First-principles data

Formula; Space group; System; Functional; Remark; Result
LaGaTiO5; C2/c; electrons; HSE06 + spin-orbit coupling; -; "Seebeck coefficient α for a doping density of 1e+18/cm³ at 900 K -803 μV K⁻¹; Seebeck coefficient α for a doping density of 1e+19/cm³ at 900 K -605 μV K⁻¹; Seebeck coefficient α for a doping density of 1e+20/cm³ at 900 K -409 μV K⁻¹; Seebeck coefficient α for a doping density of 1e+21/cm³ at 900 K -224 μV K⁻¹"
Ti(AsO4)F; C2/c; electron carriers; r²SCAN + spin-orbit coupling; -; "Seebeck coefficient α for a doping density of 1e+18/cm³ at 900 K -834 μV K⁻¹; Seebeck coefficient α for a doping density of 1e+19/cm³ at 900 K -636 μV K⁻¹; Seebeck coefficient α for a doping density of 1e+20/cm³ at 900 K -437 μV K⁻¹; Seebeck coefficient α for a doping density of 1e+21/cm³ at 900 K -242 μV K⁻¹"
CaBi2O6; P-31m; hole transport; r²SCAN + spin-orbit coupling; The holes are so heavy that they may hop rather than move in bands, which the calculation assumes; "Seebeck coefficient α for a doping density of 1e+18/cm³ at 900 K 892 μV K⁻¹; Seebeck coefficient α for a doping density of 1e+19/cm³ at 900 K 698 μV K⁻¹; Seebeck coefficient α for a doping density of 1e+20/cm³ at 900 K 499 μV K⁻¹; Seebeck coefficient α for a doping density of 1e+21/cm³ at 900 K 302 μV K⁻¹"
BaNbO3; P6_3/mmc; electron carriers; r²SCAN + spin-orbit coupling; The undoped crystal's own electrons and holes change the coefficient by 10 μV/K or more up to 10¹⁹ per cm³ at 300 K, up to 10²⁰ at 600 K and up to 10²¹ at 900 K, and the second set's often at heavier doping and lower temperature too. Those values, of which some even have their sign reversed, hang on the gap, and on giving electrons and holes the same relaxation time. r2SCAN usually makes a gap too narrow. HSE06 gives these bands a gap of 0.84 eV; Seebeck coefficient α for a doping density of 1e+21/cm³ at 900 K -138 μV K⁻¹
Mo2Sb2O11; R-3m; hole transport; r²SCAN + spin-orbit coupling; -; "Seebeck coefficient α for a doping density of 1e+18/cm³ at 900 K 846 μV K⁻¹; Seebeck coefficient α for a doping density of 1e+19/cm³ at 900 K 647 μV K⁻¹; Seebeck coefficient α for a doping density of 1e+20/cm³ at 900 K 449 μV K⁻¹; Seebeck coefficient α for a doping density of 1e+21/cm³ at 900 K 251 μV K⁻¹"
ScTaS4; P2/m; electrons; HSE06 + spin-orbit coupling; -; "Seebeck coefficient α for a doping density of 1e+18/cm³ at 900 K -189 μV K⁻¹; Seebeck coefficient α for a doping density of 1e+19/cm³ at 900 K -436 μV K⁻¹; Seebeck coefficient α for a doping density of 1e+20/cm³ at 900 K -290 μV K⁻¹; Seebeck coefficient α for a doping density of 1e+21/cm³ at 900 K -93 μV K⁻¹"
AgP15; P-1; hole transport; r²SCAN + spin-orbit coupling; The undoped crystal's own electrons and holes change the coefficient by 10 μV/K or more up to 10¹⁸ per cm³ at 900 K, and the second set's often at heavier doping and lower temperature too. Those values hang on the gap, and on giving electrons and holes the same relaxation time. r2SCAN usually makes a gap too narrow. HSE06 gives these bands a gap of 1.64 eV; "Seebeck coefficient α for a doping density of 1e+18/cm³ at 900 K 640 μV K⁻¹; Seebeck coefficient α for a doping density of 1e+19/cm³ at 900 K 487 μV K⁻¹; Seebeck coefficient α for a doping density of 1e+20/cm³ at 900 K 289 μV K⁻¹; Seebeck coefficient α for a doping density of 1e+21/cm³ at 900 K 89 μV K⁻¹"
Ga2TeSe4; I4/m; electron carriers; HSE06 + spin-orbit coupling; -; "Seebeck coefficient α for a doping density of 1e+18/cm³ at 900 K -688 μV K⁻¹; Seebeck coefficient α for a doping density of 1e+19/cm³ at 900 K -490 μV K⁻¹; Seebeck coefficient α for a doping density of 1e+20/cm³ at 900 K -298 μV K⁻¹; Seebeck coefficient α for a doping density of 1e+21/cm³ at 900 K -133 μV K⁻¹"
AgRhS2; P21/m; holes; r²SCAN + spin-orbit coupling; The undoped crystal's own electrons and holes change the coefficient by 10 μV/K or more up to 10¹⁸ per cm³ at 600 K and up to 10¹⁹ at 900 K, and the second set's often at heavier doping and lower temperature too. Those values, of which some even have their sign reversed, hang on the gap, and on giving electrons and holes the same relaxation time. r2SCAN usually makes a gap too narrow. HSE06 gives these bands a gap of 1.62 eV; "Seebeck coefficient α for a doping density of 1e+18/cm³ at 900 K -285 μV K⁻¹; Seebeck coefficient α for a doping density of 1e+19/cm³ at 900 K 443 μV K⁻¹; Seebeck coefficient α for a doping density of 1e+20/cm³ at 900 K 425 μV K⁻¹; Seebeck coefficient α for a doping density of 1e+21/cm³ at 900 K 234 μV K⁻¹"
Cs2RbBiF6; Fm-3m; electrons; r²SCAN + spin-orbit coupling; The electrons are so heavy that they may hop rather than move in bands, which the calculation assumes; "Seebeck coefficient α for a doping density of 1e+18/cm³ at 900 K -792 μV K⁻¹; Seebeck coefficient α for a doping density of 1e+19/cm³ at 900 K -593 μV K⁻¹; Seebeck coefficient α for a doping density of 1e+20/cm³ at 900 K -394 μV K⁻¹; Seebeck coefficient α for a doping density of 1e+21/cm³ at 900 K -186 μV K⁻¹"
beta-TaON; P21/c; electrons; HSE06 + spin-orbit coupling; -; "Seebeck coefficient α for a doping density of 1e+18/cm³ at 900 K -668 μV K⁻¹; Seebeck coefficient α for a doping density of 1e+19/cm³ at 900 K -470 μV K⁻¹; Seebeck coefficient α for a doping density of 1e+20/cm³ at 900 K -282 μV K⁻¹; Seebeck coefficient α for a doping density of 1e+21/cm³ at 900 K -142 μV K⁻¹"
BaSi2; P4332; electrons; HSE06 + spin-orbit coupling; -; "Seebeck coefficient α for a doping density of 1e+18/cm³ at 900 K 150 μV K⁻¹; Seebeck coefficient α for a doping density of 1e+19/cm³ at 900 K 109 μV K⁻¹; Seebeck coefficient α for a doping density of 1e+20/cm³ at 900 K -211 μV K⁻¹; Seebeck coefficient α for a doping density of 1e+21/cm³ at 900 K -162 μV K⁻¹"
Ba2SrO3; Fddd; hole transport; r²SCAN + spin-orbit coupling; -; "Seebeck coefficient α for a doping density of 1e+18/cm³ at 900 K 814 μV K⁻¹; Seebeck coefficient α for a doping density of 1e+19/cm³ at 900 K 616 μV K⁻¹; Seebeck coefficient α for a doping density of 1e+20/cm³ at 900 K 417 μV K⁻¹; Seebeck coefficient α for a doping density of 1e+21/cm³ at 900 K 220 μV K⁻¹"
Sr2CdUO6; P2_1/c; hole transport; r²SCAN + spin-orbit coupling; -; "Seebeck coefficient α for a doping density of 1e+18/cm³ at 900 K 795 μV K⁻¹; Seebeck coefficient α for a doping density of 1e+19/cm³ at 900 K 596 μV K⁻¹; Seebeck coefficient α for a doping density of 1e+20/cm³ at 900 K 398 μV K⁻¹; Seebeck coefficient α for a doping density of 1e+21/cm³ at 900 K 201 μV K⁻¹"
BaSr2GaO4F; I4/mcm; hole transport; r²SCAN + spin-orbit coupling; -; "Seebeck coefficient α for a doping density of 1e+18/cm³ at 900 K 824 μV K⁻¹; Seebeck coefficient α for a doping density of 1e+19/cm³ at 900 K 625 μV K⁻¹; Seebeck coefficient α for a doping density of 1e+20/cm³ at 900 K 427 μV K⁻¹; Seebeck coefficient α for a doping density of 1e+21/cm³ at 900 K 230 μV K⁻¹"
Cs2KBiF6; Fm-3m; holes; r²SCAN + spin-orbit coupling; -; "Seebeck coefficient α for a doping density of 1e+18/cm³ at 900 K 788 μV K⁻¹; Seebeck coefficient α for a doping density of 1e+19/cm³ at 900 K 590 μV K⁻¹; Seebeck coefficient α for a doping density of 1e+20/cm³ at 900 K 391 μV K⁻¹; Seebeck coefficient α for a doping density of 1e+21/cm³ at 900 K 186 μV K⁻¹"